Calculations on a sheet of LiO2Cl in P42/ncm (3 layers) with HSE12s yield a calculated band gap of 4.8 eV.